Calculated properties

GGA-PBEsol predicts that ScTiMo₂C₄ in P3̄m1, No. 164 has a magnetic moment of 0.00 Bohr magnetons per atom.
r2SCAN+U+rVV10 predicts that MgTiTeCl₃ in P3m1, No. 156 (remark: the magnetic order is undecided) has a magnetic moment of 0.17 Bohr magnetons per atom.
r²SCAN predicts that Mg₆IrAl₂ in P6̄2m, No. 189 has a magnetic moment of 0.00 Bohr magnetons per atom.
r2SCAN+U gives Sr₂MnFeO₆ in Cc, No. 9 a magnetic moment of 0.00 Bohr magnetons per atom.
GGA-PBEsol gives CaCoH3 in Pm-3m a magnetic moment of 0.00 Bohr magnetons per atom.
r2SCAN+rVV10 predicts that KGeBr₃ in R3̄, No. 148 has a magnetic moment of 0.00 Bohr magnetons per atom.
r2SCAN+rVV10 gives BaFeON in Cmcm, No. 63 a magnetic moment of 0.00 Bohr magnetons per atom.
r²SCAN gives Yb₂FeAl₃ in R3̄m, No. 166 a magnetic moment of 0.41 Bohr magnetons per atom.
r2SCAN+rVV10 gives AcTe in Fm-3m a magnetic moment of 0.00 Bohr magnetons per atom.
LDA gives Co₂PdPtNi₂ in P3m1, No. 156 (2 + 2 superlattice) a magnetic moment of 0.89 Bohr magnetons per atom.
r2SCAN+rVV10 gives low-temperature orthorhombic ammonia borane (NH₃BH₃) a magnetic moment of 0.00 Bohr magnetons per atom.
GGA-PBEsol predicts that Os₂AlSi in Fm3̄m, No. 225 has a magnetic moment of 0.00 Bohr magnetons per atom.